{"compound": "Ba-Cd-Bi compound Ba2CdBi2", "space_group": "No. 36", "method": "r2SCAN+rVV10", "shear modulus [GPa]": 16.2, "Young's modulus [GPa]": 41.1, "Poisson ratio": 0.27, "density [g/cm³]": 6.80, "hydrostatic bulk modulus [GPa]": 28.4, "universal anisotropy index": 1.0}
{"compound": "Sr4GaON3", "space_group": "No. 61", "method": "r²SCAN", "shear modulus [GPa]": 40.0, "Young's modulus [GPa]": 101, "Poisson ratio": 0.26, "density [g/cm³]": 4.98, "hydrostatic bulk modulus [GPa]": 69.6, "universal anisotropy index": 0.50, "expt.": "density 4.764 g/cm³ (orthorhombic, single crystal, 150 K, calculated from X-ray cell)"}
{"compound": "Sr2Bi2O5 (strontium bismuth oxide)", "space_group": "No. 62", "method": "r²SCAN", "shear modulus [GPa]": 28.4, "Young's modulus [GPa]": 71.6, "Poisson ratio": 0.26, "density [g/cm³]": 6.55, "hydrostatic bulk modulus [GPa]": 46.5, "universal anisotropy index": 0.58, "expt.": "Sr2Bi2O5 (phase not stated): density 6.628 g/cm³ (from XRD lattice parameters)"}
{"compound": "YPd2Zn3", "space_group": "P6/mmm", "method": "r²SCAN", "shear modulus [GPa]": 46.6, "Young's modulus [GPa]": 123, "Poisson ratio": 0.33, "density [g/cm³]": 8.15, "hydrostatic bulk modulus [GPa]": 117, "universal anisotropy index": 0.03}